V14MoAl (Cmmm, No. 65) / r2SCAN / density of states at the Fermi level 1.01 per eV per atom